First-principles data

DFT (r2SCAN) run on Ca2IrPt3Ge4 in P-4m2 finished: average volume per atom = 18 Å^3/atom
DFT (r2SCAN) run on dicalcium stannate (Ca2SnO4) in Cmce (remark: has imaginary modes) finished: most imaginary phonon frequency = -141 cm^-1, highest phonon frequency ω_max = 754 cm^-1